First-principles data

According to DFT-r2SCAN, monoclinic Rh<sub>4</sub>GeAs<sub>3</sub> in Pm, No. 6 has a conventional cell volume of 123.5 Å³ and a number of atoms in the cell of 8.

At the DFT-r2SCAN level, W2CoB2 in Immm shows a conventional cell volume (10 atoms) of 101.6 Å³.

According to DFT-PBE, monoclinic NiFe in P2/m, No. 10 has a conventional cell volume (Z = 4) of 91.25 Å³.

At the DFT-PBEsol level, Li2Cu2TeO6 in C2/m shows a conventional cell volume (22 atoms) of 237.2 Å³.